Calculated properties

Calculations on ordered Mg$_{0.8}$Zn$_{0.2}$Pt in P4/mmm, tetragonal with r2SCAN yield an interband ε2 (3 eV) of 11 and an interband ε2 (5 eV) of 5.1.
With r2SCAN+U and HSE06, we obtain for V$_2$Gd$_5$O$_{12}$ in C2, monoclinic an electronic permittivity of 4.35, an ionic permittivity of 14.0, a refractive index of 2.09, a birefringence of 0.167, a reflectance below the gap of 0.124 and an electronic polarisability of 31.8 Å³ per formula unit.
Calculations on Se$_{O}$ (site 3 of 4) in Ti$_3$Ba$_4$O$_{10}$ in Fmm2, orthorhombic (1/20 substitution) with HSE06 yield a computed widest gap near the Fermi level of 2.974 eV and a computed gap between filled and empty levels of 2.974 eV.
Calculations on AuPdLa in P$\bar{6}$2m, hexagonal with r2SCAN yield a formation energy of -0.90 eV per atom.
With r2SCAN, we obtain for Tl4PuO5 in I4/m a hole mass (in the ab plane) of 3.2 m_e and a hole mass (along c) of 7.4 m_e.
With r2SCAN, we obtain for Fe$_8$Si$_2$B$_3$ in Pmmn, orthorhombic a plasma frequency of 2.71 eV, a rms Fermi velocity of 2.48 ×10⁵ m/s, a resistivity times mean free path of 20.1 ×10⁻¹⁶ Ω m², a lowest plasma frequency of 2.48 eV, a highest plasma frequency of 2.99 eV and a resistivity times mean free path along best axis of 13.9 ×10⁻¹⁶ Ω m².
Calculations on SnPbSSe in R3m, rhombohedral (at p = 0.5 GPa) with PBEsol yield a lowest optical phonon at the zone centre (negative if imaginary) of 42.50 cm⁻¹.
Calculations on Ca3Y in P-6m2 with r2SCAN yield a net magnetic moment of 0.00 μB per atom.
Calculations on ordered In$_{0.5}$Ga$_{0.25}$Al$_{0.25}$Sb$_{0.5}$P$_{0.5}$ in P1, triclinic with PBEsol yield a volume of 26.7 Å³ per atom.
Calculations on VMoRhIr in Pmmm with r2SCAN yield an electrons per atom (filled shells, V 3d) of 3.8, a band centre from the Fermi level (filled shells, V 3d) of -1.88 eV, an electrons per atom (filled shells, Mo 4d) of 5.2, a band centre from the Fermi level (filled shells, Mo 4d) of -2.84 eV, an electrons per atom (filled shells, Rh 4d) of 8.2 and a band centre from the Fermi level (filled shells, Rh 4d) of -3.18 eV.
With HSE06, we obtain for Sn$_3$Ge$_2$C in I$\bar{4}$m2, tetragonal (+2% uniaxial strain parallel to [001]) a lowest optical phonon at the zone centre (negative if imaginary) of 53.15 cm⁻¹.
Calculations on CdGeAs2 in Amm2 with SG4 yield a density of states within about 0.4 eV of the Fermi level of 0.279 states/eV per atom.
With vdW-DF-C09, we obtain for AuAgIr$_2$Lu$_4$C$_2$ in I4/mmm, tetragonal ([100]–[001] shear strain: +1.12%) a density of states within about 0.2 eV of the Fermi level of 0.275 states/eV per atom.
Calculations on In$_2$Pt$_3$Sb in Cmcm, orthorhombic with r2SCAN yield a nearest neighbours (Pt–Sb) of 2.69 Å and a nearest neighbours (Pt–In) of 2.76 Å.
With r2SCAN+U, we obtain for TiZrCrO$_6$ in P4$_2$nm, tetragonal a mean electron effective mass of 4.50 electron masses.
Calculations on Sr$_2$SbH in P4/nmm, tetragonal with Kwant, on bands from HSE06 with spin-orbit coupling (remark: for an indirect gap, without phonons) yield a tunnelling current at a reverse bias of 0.3 V of -0.26 log₁₀ of A/cm².